First-principles data

Hf3Ni4Sb2As2 (I-42m), at 300 K by r²SCAN → phonon frequency at 50% of cumulative κ_lat (grain size 100 nm) 64 1/cm, phonon frequency at 90% of cumulative κ_lat (grain size 100 nm) 133 1/cm
Lu2ZrO5 (Cmcm), Lu self-interstitial (Lu_{i}) by r2SCAN with HSE06 band edges → (3+/+) level relative to the valence band maximum 4.49 eV, (3+/+) level's depth below the conduction band minimum 1.31 eV, (+/0) level relative to the valence band maximum 5.20 eV, (+/0) level's depth below the conduction band minimum 0.60 eV